PBEsol run on tetragonal MoTaNbC₃ (No. 107) (remark: without LO-TO splitting) finished: top optical phonon = 674 cm-1